Formula, Symmetry, System, Functional, V/N [A^3/atom]
cubic tungsten trisulphide, Pm-3m, -1.2% equibiaxial strain in (111), r2SCAN meta-GGA, 25.1